Calculated properties

According to GGA-PBEsol, tetragonal Co2HfPt2 in I4/mmm, tetragonal has a volume of the unit cell of 151.8 Å³ and a number of formula units Z of 2.